First-principles data

crystal & space group & theory & result \\
\hline
CrV2S4 & P-1 & DFT (PBEsol) & unit cell volume 100.5 Å³; number of formula units Z 1; volume per atom 14.35 Å³ \\
alpha-NaFeO2-type KBiSe₂ & - & r2SCAN+rVV10 & unit cell volume (hexagonal axes, Z = 3) 359.5 Å³ \\
In1 O3 Sc1 & R3̄c, No. 167 & DFT-LDA & volume of the unit cell (hexagonal axes, 30 atoms) 357.5 Å³ \\
CsRbK2I4 & P2/m & hybrid DFT (HSE06) & unit-cell volume 403.8 Å³; number of atoms in the cell 8 \\
C1 Mn2 O6 S1 & R3, No. 146 & r2SCAN+U & unit-cell volume (hexagonal axes, 30 atoms) 333.3 Å³; volume per atom 11.11 Å³ \\
Pd1 Ti5 & P2/m, No. 10 & EAM (force field) & unit cell volume 105.1 Å³; number of atoms in the cell 6; volume per atom 17.52 Å³ \\
Al10 Mo1 Nb2 Pt2 W1 & Fmm2, No. 42 & DFT (r2SCAN) & unit cell volume 977.3 Å³; number of formula units Z 4; volume per atom 15.27 Å³ \\
GaVO4 & Cmcm & DFT (r2SCAN) & unit cell volume 276.6 Å³; number of formula units Z 4 \\